Computed values

formula  space group  functional  remark  result
trigonal O2 Pr2 Te1  P$\bar{3}$m1  MS-B86bl  -  volume of the unit cell 106.1 Å³; number of formula units Z 1; volume per atom 21.22 Å³
monoclinic As1 Ga3 N2 P1 Sb1  Cm  PBEsol  -  volume of the unit cell (16 atoms) 285.2 Å³
CsNaCd2As2  P-3m1  PBEsol  -  volume of the unit cell 163.5 Å³; number of formula units Z 1; volume per atom 27.25 Å³
Ni3AuIn2  P6/mmm  PBEsol  -  volume of the unit cell (6 atoms) 98.03 Å³
tetragonal Co1 Li1 Pb1 Zr1  P4$_2$22  PET-OMat-S (machine-learned potential)  -  volume of the unit cell 273.5 Å³; number of atoms in the cell 16; volume per atom 17.09 Å³
B3 AlAs  -  PBE  -  volume of the unit cell (8 atoms) 188.4 Å³
Sr7Cu16VO24  P1  r²SCAN+U  -  volume of the unit cell 620.6 Å³; number of atoms in the cell 48
NiAu2GeO4  P2/c  r²SCAN+U  -  volume of the unit cell 190.6 Å³; number of atoms in the cell 16; volume per atom 11.91 Å³
monoclinic Br3 Cl1 Hf2 N4 Ti2  Pm  optB88-vdW  -  volume of the unit cell 232.6 Å³; number of formula units Z 1
tetragonal Co1 Cu1  P4/nmm  EAM (force field)  -  volume of the unit cell 46.06 Å³; number of atoms in the cell 4; volume per atom 11.51 Å³
orthorhombic Au2 Ge1 Pd1 Sr1  Imm2  PET-MAD-S 1.6 (machine-learned potential)  doubtful: it relaxed to a cell whose proportions differ from the given one's by over 8%  volume of the unit cell (Z = 2) 213.9 Å³
orthorhombic Mo2 Ta1 W1  Cmmm  optPBE-vdW  -  volume of the unit cell 132.4 Å³; number of atoms in the cell 8
trigonal F6 Rb1 Sn1 Tl1  P3m1  PBE  -  volume of the unit cell (9 atoms) 165.6 Å³; volume per atom 18.40 Å³
trigonal Fe2 Mg2 O5  P$\bar{3}$m1  r²SCAN  -  volume of the unit cell 98.28 Å³; number of atoms in the cell 9
tetragonal Al1 Cu1 Ga1  P4/nmm  r²SCAN+D3(BJ)  -  volume of the unit cell (6 atoms) 92.57 Å³
orthorhombic Si1 Sn1  Imm2  PET-OMat-S (machine-learned potential)  -  volume of the unit cell 333.3 Å³; number of formula units Z 6